Calculated properties

At the r2SCANh level, tetragonal Au2CaO4 (space group I41/a, No. 88) shows a magnetic moment of 0.00 μB/formula unit.
According to HSEsol, monoclinic Sc16NiCa7Se32 (space group C2/m, No. 12) (remark: the magnetic order is undecided) has a net moment of 2.00 μB per formula unit.
According to r2SCAN, B2 MnPt (space group Pm-3m, No. 221) (remark: not the ground state) has a net magnetic moment per formula unit of 4.56 μB.
At the r2SCAN+U level, Li2UPuF8 (space group I-4) shows a total magnetic moment of 0.00 μB/formula unit.
At the r2SCAN+rVV10 level, orthorhombic Mg3Br4Cl2 (space group Imma, No. 74) shows a total spin moment of 0.00 μB per formula unit.
At the PBEsol level, hexagonal CaLi2Si3 (space group P6/mmm, No. 191) shows a total magnetic moment of 0.00 μB/formula unit.
At the r2SCAN+rVV10 level, trigonal AgMgLaP2 (space group P3m1, No. 156) shows a total spin moment of 0.00 μB per formula unit.
According to r2SCAN, hexagonal Rh3Fe (space group P63/mmc, No. 194) has a total magnetic moment per formula unit of 0.00 μB.
At the HISS level, tetragonal Mn2SmGe2 (space group I4/mmm, No. 139) (remark: other calculations of this phase find no net moment) shows a total spin moment of 13.02 μB per formula unit.
At the LDA level, MnO2 (space group Pnnm) shows a magnetic moment per formula unit of 0.00 μB.
According to PBE, cubic Cr2CuSe4 (space group Fd-3m, No. 227) has a net magnetic moment per formula unit of 5.17 μB.
According to SCAN, cubic AlCoMn2 (space group F-43m, No. 216) has a magnetic moment of 8.0 μB/formula unit.
According to r2SCAN, monoclinic Ti3AlRbO8 (space group Cm, No. 8) has a total spin moment per formula unit of 0.00 μB.
At the optB88-vdW level, AlMn2B2 MAB phase (remark: other calculations of this phase find no net moment) shows a net moment per formula unit of 0.61 μB.
At the r2SCAN level, Ir2ZnAl (space group Fm-3m) shows a magnetic moment of 0.00 μB/formula unit.
At the r2SCAN level, cubic GaNaCs2F6 (space group Fm-3m, No. 225) shows a total spin moment per formula unit of 0.00 μB.